Calculated properties

Calculations on NiAs-type SnCu with r²SCAN yield a cell volume V (4 atoms) of 74.34 Å³.
With BLYP, we obtain for cubic Ni6BSn2 (Fm-3m) a cell volume V of 474.0 Å³ and a number of formula units Z of 4.
Calculations on perovskite FeTiO3 with r²SCAN (remark: not the ground state) yield a cell volume V of 200.9 Å³, a number of formula units Z of 4 and a volume per atom of 10.04 Å³.
With GGA-PBEsol, we obtain for monoclinic HfZrSn2O8 (P2) a cell volume V of 144.2 Å³ and a number of formula units Z of 1.